Crystal; Space group; Theory; Result
Ir₂Zr₇Te₂; Imm2, no. 44; r2SCAN meta-GGA; "nearest-neighbour Zr–Ir distance 2.67 angstrom; nearest-neighbour Zr–Te distance 2.93 angstrom"
W₆VTi; P4/mmm, no. 123; r2SCAN meta-GGA; "nearest-neighbour V–W distance 2.71 angstrom; W–W nearest-neighbor distance 2.71 angstrom; nearest-neighbour Ti–W distance 2.73 angstrom"
CrRbSe₂; R3̄m, no. 166; r2SCAN+rVV10; "nearest-neighbour Cr–Se distance 2.58 angstrom; nearest-neighbour Rb–Se distance 3.34 angstrom"
Ce2O(CN2)2; C2/c; r2SCAN meta-GGA; "nearest-neighbour C–N distance 1.22 angstrom; nearest-neighbour Ce–O distance 2.37 angstrom"
ordered Cs₁.₅K₀.₅CoCl₄; P3̄m1, no. 164; r2SCAN+U+rVV10; "nearest-neighbour Co–Cl distance 2.23 angstrom; nearest-neighbour K–Cl distance 2.93 angstrom; nearest-neighbour Cs–Cl distance 3.29 angstrom"
VCrO₄; P2₁, no. 4; r2SCAN+U; "nearest-neighbour V–O distance 1.72 angstrom; nearest-neighbour Cr–O distance 1.94 angstrom"
In₂AgBa; R3̄m, no. 166; r2SCAN meta-GGA; "nearest-neighbour Ag–In distance 2.86 angstrom; nearest-neighbour Ba–In distance 3.63 angstrom"
NpPaSr₂S₆; P2₁/c, no. 14; r2SCAN+rVV10; "nearest-neighbour Pa–S distance 2.63 angstrom; nearest-neighbour Np–S distance 2.77 angstrom; nearest-neighbour Sr–S distance 2.97 angstrom"
Pt₅Ta₃; P4/mmm, no. 123; r2SCAN meta-GGA; "nearest-neighbour Ta–Pt distance 2.70 angstrom; Pt–Pt nearest-neighbor distance 2.75 angstrom"
RhLa₂Ge; P2₁/m, no. 11; r2SCAN meta-GGA; "nearest-neighbour Rh–Ge distance 2.65 angstrom; nearest-neighbour La–Rh distance 2.82 angstrom"
NiCoSc₂C; P4/mmm, no. 123; r2SCAN meta-GGA; "nearest-neighbour Co–C distance 1.78 angstrom; nearest-neighbour Sc–C distance 2.25 angstrom; nearest-neighbour Sc–Ni distance 2.87 angstrom"
Rh2O3(II)-type Al₂O₃; -; r2SCAN meta-GGA; nearest-neighbour Al–O distance 1.85 angstrom